formula	space group	theory	result
ordered Cd0.25Zn0.75S	I-42m	DFT-HSE06	unit cell volume (16 atoms) 337.7 Å³
zinc-blende BeSe	F-43m	GFN1-xTB (tight binding)	unit cell volume (Z = 4) 136.1 Å³
CuAgCo2	I-4m2	DFT-r2SCAN	unit cell volume 407.0 Å³; number of atoms in the cell 32
PtIr3Lu3Ca3Ge2Si4	Cm	DFT-r2SCAN	unit cell volume 610.6 Å³; number of formula units Z 2